Within r²SCAN+rVV10, MoVTe$_4$ [Cm, no. 8] is found to have an E$_f$ of -0.33 eV per atom.
Within r²SCAN+U, Rb2KV2F7 [I4/mmm] is found to have an E$_f$ of -3.05 eV per atom.
Within DFT-r2SCAN, Cu3HfTa3O12 [R3c] is found to have an E$_f$ of -2.42 eV per atom.
Within RPA@r²SCAN, VSiC$_2$ [R3m, no. 160] is found to have an E$_f$ of 0.09 eV per atom.
HfAuN [I4/mmm] was studied in mBEEF (remark: doubtful: it includes the strain energy of another functional's geometry), where its E$_f$ equals -1.26 eV per atom.
GeSiSe$_4$ [P2$_1$, no. 4] was studied in r²SCAN+rVV10, where its E$_f$ equals -0.40 eV per atom.
Sr2CrF6 [P42/mnm] was studied in r²SCAN+U, where its E$_f$ equals -3.61 eV per atom.
Zn$_2$Ag$_3$Mg$_2$ [C2/m, no. 12] was studied in DFT-r2SCAN, where its E$_f$ equals -0.11 eV per atom.
AlGaSc [P4/nmm, no. 129] was studied in LAK (remark: doubtful: it includes the strain energy of another functional's geometry), where its E$_f$ equals -0.50 eV per atom.
Within r²SCAN+rVV10, C4H10N3O5P [P-1] is found to have an E$_f$ of -0.77 eV per atom.
GaLaH$_4$F$_2$ [I4/mmm, no. 139] was studied in DFT-HSE06 (remark: doubtful: it includes the strain energy of another functional's geometry), where its E$_f$ equals -1.21 eV per atom.
IrRu$_2$O$_6$ [P$\bar{3}$m1, no. 164] was studied in DFT-HSE06, where its E$_f$ equals -0.69 eV per atom.
ZnGeP [C2/m, no. 12] was studied in DFT-r2SCAN, where its E$_f$ equals -0.14 eV per atom.
Pd3As2S8 [P-3m1] was studied in r²SCAN+rVV10, where its E$_f$ equals -0.21 eV per atom.
Within DFT-r2SCAN, Ti$_8$ScNi$_4$Mg$_3$O$_{24}$ [R3, no. 146] is found to have an E$_f$ of -2.89 eV per atom.
W$_3$TaSSe$_7$ [P3m1, no. 156] was studied in PET-OMAD-S (machine-learned potential) (remark: doubtful: it includes the strain energy of another functional's geometry), where its E$_f$ equals -0.68 eV per atom.
Within DFT-r2SCAN, Ag2InAlO4 [Pc] is found to have an E$_f$ of -1.54 eV per atom.
Within DFT-r2SCAN, high-pressure CsB$_5$O$_8$ is found to have an E$_f$ of -2.59 eV per atom.
Within r²SCAN+D4, BaBeSbH [P3m1] is found to have an E$_f$ of -0.77 eV per atom.
Within DFT-r2SCAN, W$_2$AgYO$_8$ [P1, no. 1] is found to have an E$_f$ of -2.43 eV per atom.
Within DFT-r2SCAN, LaPd3As2 [C2/m] is found to have an E$_f$ of -0.93 eV per atom.
AlZr$_2$ [Cmcm, no. 63] was studied in r²SCAN-L (remark: doubtful: it includes the strain energy of another functional's geometry), where its E$_f$ equals -0.30 eV per atom.
Al$_2$SrBa$_2$N$_4$ [P$\bar{1}$, no. 2] was studied in DFT-r2SCAN, where its E$_f$ equals -1.14 eV per atom.
Within r²SCAN+rVV10, AlIn$_5$Cs$_6$F$_{18}$ [P$\bar{3}$m1, no. 164] is found to have an E$_f$ of -2.91 eV per atom.
Within rev-vdW-DF2, AlSbSe [P2$_1$/m, no. 11] is found to have an E$_f$ of -0.47 eV per atom.
Y$_8$CP$_3$Se$_3$ [R$\bar{3}$m, no. 166] was studied in DFT-r2SCAN, where its E$_f$ equals -1.68 eV per atom.
Al$_5$PtY$_3$ [P$\bar{6}$2m, no. 189] was studied in DFT-r2SCAN, where its E$_f$ equals -0.80 eV per atom.
Within DFT-r2SCAN, RbK₂Gd(AsO₄)₂ [P3̄m1, trigonal] is found to have an E$_f$ of -2.20 eV per atom.
Al$_2$CuPN$_4$ [I$\bar{4}$2m, no. 121] was studied in r²SCAN+rVV10, where its E$_f$ equals -1.06 eV per atom.
Ag6GeO4(SO4) [I41/amd] was studied in DFT-HSE06, where its E$_f$ equals -0.77 eV per atom.
Within DFT-r2SCAN, NaCaTaO4 [Cmcm] is found to have an E$_f$ of -2.95 eV per atom.
Sc2Fe9Ga8 [R-3m] was studied in DFT-r2SCAN, where its E$_f$ equals -0.29 eV per atom.